Computed values

When MgHgSeTe (R3m) is calculated with DFT-PBEsol, the volume of the unit cell (hexagonal axes) is 365.7 Å³ and the number of atoms in the cell is 12.

When Y2RhAgAl4 (Amm2, No. 38) is calculated with DFT-PBEsol, the volume of the unit cell (16 atoms) is 300.6 Å³.

When V3Cr2W3 (Fmmm, No. 69) is calculated with MACE-MPA-0 (machine-learned potential), the volume of the unit cell (32 atoms) is 455.0 Å³.

When gallium(II) sulfide (P63mc, No. 186) is calculated with r2SCAN+D3(BJ)-ATM, the volume of the unit cell is 347.3 Å³ and the number of atoms in the cell is 16.

When Sr2HgPBi (P21/m, No. 11) is calculated with MACE-MPA-0 (machine-learned potential), the volume of the unit cell is 337.6 Å³, the number of atoms in the cell is 10 and the volume per atom is 33.76 Å³.

We ran DFT-r2SCAN on SrCaSn (F-43m, No. 216) and found that its volume of the unit cell (12 atoms) is 471.6 Å³ and its volume per atom is 39.30 Å³.

We ran optB86b-vdW on lanthanum antimonide (P4/mmm, No. 123) and found that its volume of the unit cell (2 atoms) is 60.96 Å³.

When dimanganese nitride (Pnnm, No. 58) is calculated with DFT-r2SCAN, the volume of the unit cell (Z = 2) is 60.10 Å³ and the volume per atom is 10.02 Å³.

We ran DFT-r2SCAN on Rb2SnBrCl5 (I4mm) and found that its volume of the unit cell (Z = 2) is 545.2 Å³.

We ran DFT-PBEsol on Sc6Sn2N (Fm-3m, No. 225) and found that its volume of the unit cell (Z = 4) is 700.6 Å³ and its volume per atom is 19.46 Å³.

We ran DFT-PBEsol on TiVGe2Si2 (C2) and found that its volume of the unit cell (Z = 2) is 168.3 Å³.

When K2MgH4 (I4/mmm, No. 139) is calculated with DFT-r2SCAN, the volume of the unit cell is 216.7 Å³, the number of atoms in the cell is 14 and the volume per atom is 15.47 Å³.

We ran DFT-PBE on HfZrTi2O8 (C222, No. 21) and found that its volume of the unit cell is 312.9 Å³ and its number of atoms in the cell is 24.

We ran PET-MAD-S 1.6 (machine-learned potential) on CsYTeSe (R3m, No. 160) and found that its volume of the unit cell (hexagonal axes, 12 atoms) is 432.2 Å³.

When SrSnSSe (P4/mmm, No. 123) is calculated with DFT-HSE06, the volume of the unit cell (4 atoms) is 110.7 Å³.

We ran PET-OMat-S (machine-learned potential) on MgCuO2 (P-6m2) and found that its volume of the unit cell is 44.71 Å³ and its number of formula units Z is 1.

When Mg2AsP7 (P1, No. 1) is calculated with AM05, the volume of the unit cell (10 atoms) is 201.3 Å³.

We ran DFT-r2SCAN on CSi11 (C2) and found that its volume of the unit cell (24 atoms) is 434.1 Å³.

We ran PET-OMAD-S+D3(BJ) (machine-learned potential) on Hf3Si3N8 (C2, No. 5) and found that its volume of the unit cell is 316.6 Å³ and its number of atoms in the cell is 28.

We ran DFT-HSE06 on BaNi3Ga2 (P6/mmm) and found that its volume of the unit cell (Z = 1) is 100.0 Å³.

We ran DFT-PBEsol on CuHg2AlS4 (I-4, No. 82) and found that its volume of the unit cell (Z = 2) is 342.7 Å³ and its volume per atom is 21.42 Å³.

When La6Al2O (Fm-3m, No. 225) is calculated with HSE03, the volume of the unit cell (36 atoms) is 1051 Å³.

When GaSi3C3N (Pm, No. 6) is calculated with PET-OMAD-S (machine-learned potential), the volume of the unit cell is 84.23 Å³ and the number of formula units Z is 1.

We ran DFT (LDA) on In5GaN6 (P3m1, No. 156) and found that its volume of the unit cell is 172.3 Å³, its number of formula units Z is 1 and its volume per atom is 14.35 Å³.